SCAN predicts that Co$_3$IrSb$_4$Te$_4$ [No. 146] (remark: doubtful: it includes the strain energy of another functional's geometry) has an energy of mixing from IrSbTe and CoSbTe in the P213 structure of 5.812 meV/atom.